Ba3Pt2 (R-3)
functional: DFT-r2SCAN
unit cell volume (hexagonal axes, 45 atoms): 1526 Å³